With r²SCAN+U, we obtain for CaSmNiFeO₆ (#7) a conventional cell volume of 217.2 Å³ and a number of formula units Z of 2.

Calculations on intermetallic ZrRuPdGa (#119) with HSE06 hybrid DFT yield a cell volume of 125.8 Å³ and a number of formula units Z of 2.

Calculations on Pd₂SO (#69) with DFT-LDA yield a volume of the unit cell of 469.5 Å³, a number of formula units Z of 8 and a volume per atom of 14.67 Å³.

With r²SCAN+rVV10, we obtain for the lutetium aluminum tantalum oxide LuAlTa₂O₈ (#10) a unit cell volume of 136.8 Å³, a number of formula units Z of 1 and a volume per atom of 11.40 Å³.

With PBE+D3(BJ), we obtain for LiAgH2O2 (Pm) a cell volume V (6 atoms) of 63.11 Å³.

With N12, we obtain for the magnesium actinium oxide MgAc₂O₄ (#139) a unit cell volume of 199.9 Å³, a number of formula units Z of 2 and a volume per atom of 14.28 Å³.

Calculations on Li₂BaAsP (#107) with MS-PBEl yield a volume of the unit cell of 212.9 Å³, a number of atoms in the cell of 10 and a volume per atom of 21.29 Å³.

Calculations on BaOs2O6 (P-31m) with r2SCAN meta-GGA yield a conventional cell volume of 137.2 Å³ and a number of atoms in the cell of 9.